| Compound | Space group | Functional | Heat of formation [eV/atom] |
|---|---|---|---|
| Nd4GaSbS9 | Aea2 | DFT (r2SCAN) | -1.80 |